{"formula": "potassium magnesium trichloride", "sg": "P4/mbm, #127", "xc": "r2SCAN, of the electrons alone, at long wavelengths", "refractive index n": 1.634, "optical anisotropy Δn": 0.003}
{"formula": "NaSbSe2", "sg": "C2/c", "xc": "r2SCAN, of the electrons alone, at long wavelengths", "refractive index n": 2.952, "optical anisotropy Δn": 0.647}
{"formula": "silver tantalate", "sg": "F-43m, #216", "xc": "r2SCAN, of the electrons alone", "refractive index n": 2.339, "optical anisotropy Δn": 0.000}
{"formula": "NbSbO4", "sg": "C2/c", "xc": "r2SCAN, of the electrons alone, at long wavelengths", "refractive index n": 2.459, "optical anisotropy Δn": 0.291, "experiment": "NbSbO4 (stibiocolumbite, Pna21): refractive index = 2.4588 (single crystal, at 589 nm, greatest principal value)"}
{"formula": "sulvanite-type Cu3TaSe4", "sg": "P-43m", "xc": "r2SCAN, of the electrons alone", "refractive index n": 2.565, "optical anisotropy Δn": 0.000}
{"formula": "YPS", "sg": "Pnma, #62", "xc": "r2SCAN, of the electrons alone, at long wavelengths", "refractive index n": 3.280, "optical anisotropy Δn": 0.428}
{"formula": "CsZnI3", "sg": "P-1, #2", "xc": "r2SCAN, of the electrons alone, at long wavelengths", "refractive index n": 1.782, "optical anisotropy Δn": 0.065}
{"formula": "NaIOF2", "sg": "Cmc21, #36", "xc": "r2SCAN, of the electrons alone, at long wavelengths", "refractive index n": 1.714, "optical anisotropy Δn": 0.462}